Computed values

PET-OMat-S (machine-learned potential) predicts that MnCo2FeN (P4/mmm) has a volume of the conventional unit cell of 52.33 Å³ and a number of atoms in the cell of 5. r²SCAN predicts that HfZr2Al (P4/mmm) has a unit cell volume (Z = 1) of 85.04 Å³. r²SCAN+rVV10 gives C14H13NOS (P2_1) a cell volume (Z = 2) of 576.0 Å³ and a volume per atom of 9.600 Å³. BEEF-vdW predicts that Ti2GaSi2 (C2/m) has a unit cell volume of 151.7 Å³ and a number of atoms in the cell of 10.